1. Ta5Mn intermetallic in Cmmm, no. 65: PET-OMat-S (machine-learned potential) cell volume V (Z = 2) 204.3 Å³
2. Mn16PbGe in C2/m: HSE06 hybrid DFT unit-cell volume (36 atoms) 400.3 Å³, volume per atom 11.12 Å³
3. PaN in Fm-3m: r2SCAN meta-GGA conventional cell volume 121.0 Å³, number of atoms in the cell 8
4. ordered Sn0.5Ge0.5S2 in P-3m1, no. 164: rVV10 unit-cell volume (6 atoms) 132.0 Å³, volume per atom 22.01 Å³
5. SnP2S6 in R3, no. 146: vdW-DF3-opt2 volume of the unit cell (hexagonal axes) 601.6 Å³, number of formula units Z 3
6. VNbTi2O8F2 in Cm, no. 8: r2SCAN meta-GGA conventional cell volume (Z = 2) 414.1 Å³
7. ReSTe in F-43m: GGA-PBE unit-cell volume (Z = 16) 1059 Å³
8. Ta6FeAl2 in P-62m: SevenNet-l3i5 (machine-learned potential) cell volume (Z = 1) 154.4 Å³
9. CoPt2Cu2 intermetallic in R-3m, no. 166: GGA-PBEsol cell volume V (hexagonal axes, 15 atoms) 194.0 Å³
10. scandium indium nitride (Sc4In3N7) in R3m, no. 160: r²SCAN+rVV10 volume of the unit cell (hexagonal axes) 496.6 Å³, number of formula units Z 3, volume per atom 11.82 Å³
11. Li3PSe4 in I-42m: r2SCAN meta-GGA conventional cell volume (16 atoms) 368.3 Å³
12. nickel palladium oxide (Ni2Pd3O8) in C2/m, no. 12: r²SCAN+U volume of the conventional unit cell (26 atoms) 284.7 Å³
13. CuAl2 intermetallic in P-3m1, no. 164: PET-OMat-S (machine-learned potential) unit cell volume (Z = 1) 43.96 Å³
14. gamma-FeNaO2: GGA-PBE conventional cell volume (16 atoms) 226.6 Å³
15. GaAgCl2Br2 in C2/m, no. 12: rev-vdW-DF2 volume of the unit cell (Z = 2) 295.2 Å³
16. Ta2CrRu intermetallic in P4/mmm, no. 123: HISS cell volume V 59.85 Å³, number of formula units Z 1